Computed values

crystal	symmetry	case	method	average displacement of first-nearest-neighbor atoms away from the defect site [Å]	maximum atomic displacement in the host lattice [Å]
ZnBiO<sub>3</sub>	P-1	neutral O vacancy (VO) (site 5 of 6), supercell size: 40 atoms	r²SCAN	0.119	0.308
Pt<sub>6</sub>NiZn<sub>2</sub>	Fmmm	neutral Pt vacancy (VPt) (next to 1 Ni, 8 Pt and 3 Zn), supercell size: 27 atoms	r²SCAN	-0.045	0.074
Ca2RhIn3	P63/mmc	neutral Rh vacancy, 36-atom cell	r²SCAN	0.055	0.068
FeCr2O4	Cmcm	neutral Cr-on-Fe antisite, 42-atom cell	r²SCAN	0.013	0.057
CdZn<sub>5</sub>S<sub>4</sub>Se<sub>2</sub>	Pm	neutral Zn vacancy (VZn) (site 3 of 5), supercell size: 24 atoms	r²SCAN	-0.010	0.079
InGa<sub>6</sub>P<sub>3</sub>Sb<sub>4</sub>	Cm	neutral P on the Ga site (PGa) (site 3 of 6), supercell size: 42 atoms	r²SCAN	0.027	0.100
Ga<sub>6</sub>Al<sub>2</sub>NP<sub>7</sub>	Pm	neutral Ga vacancy (VGa) (site 2 of 6), supercell size: 32 atoms	r²SCAN	-0.144	0.171
Ag<sub>3</sub>TaSe<sub>2</sub>Te<sub>2</sub>	Cmm2	neutral Ag vacancy (VAg) (site 1 of 2), supercell size: 32 atoms	r²SCAN	-0.179	0.212
Ba<sub>4</sub>AgZn<sub>3</sub>	Pmm2	neutral Ag vacancy (VAg), supercell size: 32 atoms	r²SCAN	0.074	0.126
Hf2Fe3Sn	P63/mmc	neutral Hf vacancy, 36-atom cell	r²SCAN	-0.018	0.239
K<sub>5</sub>AgO<sub>2</sub>Cl<sub>2</sub>	Cmmm	neutral K vacancy (VK) (13-fold site), supercell size: 30 atoms	r²SCAN	0.105	0.452
Nb<sub>3</sub>N<sub>2</sub>	R-3c	neutral N vacancy (VN), supercell size: 40 atoms	r²SCAN	-0.006	0.101